Simulation summary

Within r2SCAN, Ni5Zn2GaB2 (space group P4/mbm) is found to have a resistivity × MFP, worst axis of 19.7 ×10⁻¹⁶ Ω m².